- tongbaite (chrome carbide): RPBE spin moment of Cr 0.00 μB, spin moment of C 0.00 μB
- cubic lithium antimonide: DFT-r2SCAN electronic permittivity 8.70, ionic permittivity 13.1, refractive index 2.95, birefringence 0.000, reflectance below the gap 0.244, electronic polarisability 12.0 Å³ per formula unit
- trigonal EuCuTeO₆ (P3̄1c): DFT-r2SCAN net magnetic moment 0.00 μB/atom
- triclinic Fe₃Al₃Si₂ (P1̄): DFT-r2SCAN net magnetic moment 0.00 μB/atom
- HfPdAgAl (F-43m): DFT-r2SCAN lattice constant a 6.466 Å, density 10.31 g/cm³, mean distance to the nearest neighbour 2.800 Å
- Ca11LaCd10As9Se9 (Cm), neutral Se vacancy, Se-rich: r²SCAN+rVV10 formation energy 5.19 eV
- orthorhombic Y₂C₂Te (1 1 0) surface (Pnma): r²SCAN+rVV10 work function 3.41 eV
- monoclinic K₂SmP₂S₇ (C2): r²SCAN+rVV10 electron mass (along b) 0.76 m_e, electron mass (at 2° from [101]) 1.6 m_e, electron mass (at 20° from the normal to the ab plane) 6.0 m_e
- tetragonal Zr₃Fe₂Pd (P4/mmm): DFT-r2SCAN largest spin moment within a sphere 1.90 μB
- monoclinic K₃TlCl₆ (P2₁/c): r²SCAN+rVV10 volume 29.4 Å³/atom
- rhombohedral La₃Ni₈Cu (R3m): DFT-r2SCAN formation energy -0.21 eV/atom
- FeAuF6 (R-3), on the lattice of RuAuF6: DFT-PBEsol lowest optical phonon at the zone centre (negative if imaginary) 77.25 cm⁻¹